Computed values

* NiAlCrO4 (Imma): r2SCAN+U conventional cell volume 275.8 Å³, number of formula units Z 4, volume per atom 9.850 Å³